formula  symmetry  functional  remark  formation energy per atom [eV/atom]  experiment
monoclinic InAs2Se6  C2/c  r2SCAN+rVV10  -  -0.15  -
Cs3KAu2AsP  Pm  DFT-PBEsol  -  -0.47  -
cubic Mg3ZrIr4  Im-3m  DFT (r2SCAN)  -  -0.60  -
monoclinic C3H6N4O5  P21/c  r2SCAN+rVV10  -  -0.20  -
tetragonal AgGaSe2  P42/m  WC  -  -0.30  AgGaSe2 (I-42d): formation enthalpy -0.6203 eV/atom (298 K, EMF)
orthorhombic Rb2Nb40Sb11Se4I2  Imm2  r2SCAN+rVV10  -  -0.48  -
cubic HfTiMoCo  F-43m  DFT (r2SCAN)  -  -0.14  -
tetragonal ordered Cd0.5Hg0.5C2N2S2  I-4  MACE-MPA-0 (machine-learned potential)  doubtful: it relaxed to a cell whose proportions differ from the given one's by over 8%  0.10  -